Calculated properties

Crystal, Symmetry, Case, Theory, Result
In3AlSb4, I-42m, "Cd substituting for In (site 2 of 2), 1 in 12", N12, calculated E_LUMO − E_HOMO 0.000 eV
FeCs2BrF6, "I4/mmm, No. 139", -, rMS-RPBEl, maximum spin magnetic moment on a single atom 2.761 μ_B
BaY2Te4, Pnma, "K on Ba's site, in the growth that favours it most", r²SCAN+rVV10 with HSE06 band edges, formation energy E_f of the defect with charge 0 for a Fermi level at the top of the valence band 0.63 eV; formation energy E_f of the defect with charge -1 for a Fermi level at the top of the valence band 0.66 eV
ordered Sn0.75Ge0.25, "P-4m2, No. 115", "neutral missing tin atom (V_Sn), site 1a at 0 0 0, Sn-rich", r2SCAN meta-GGA, unrelaxed defect formation energy 2.69 eV
AgHgAsS3, Cc, -, r²SCAN+SOC, intrinsic conductivity per unit relaxation time (σ/τ) at T = 900 K 0.00083 ×10¹⁸ per Ω m s
Ge4Te3Se, P3m1, -, r2SCAN meta-GGA, calculated band gap E_g 0.05 eV
Al2GaC, "R-3m, No. 166", -, r2SCAN meta-GGA, G-modulus 59.3 GPa; Young's modulus (Y) 151 GPa; negative ratio of transverse to axial strain 0.27; density 3.85 g/cc; K 110 GPa; universal anisotropy index A^U 6.6
In2Pd8Ti, "C2/m, No. 12", -, r2SCAN meta-GGA, electric field gradient V_zz at Ti -0.53 ×10²¹ V/m²; Ti-site field-gradient asymmetry parameter 0.98; Ti NQCC (absolute value) 3.16 MHz; maximum titanium nuclear quadrupole resonance (NQR) frequency 0.607 MHz; electric field gradient V_zz at In -4.64 ×10²¹ V/m²; In-site field-gradient asymmetry parameter 0.19